Calculated properties

Task: estimate the r²SCAN+rVV10 result for the (001) surface of Mg2HgCdSe4 (space group I-42m) (ending in Cd (out of HgCd) over 2 Se, from the bulk band edges).
Answer: surface electron affinity (EA) 4.48 eV